{"compound": "Cs2BeGeTe4", "space_group": "No. 15", "method": "hybrid DFT (HSE06)", "calculated least direct gap [eV]": 1.03, "calculated band gap with spin-orbit coupling [eV]": 0.93}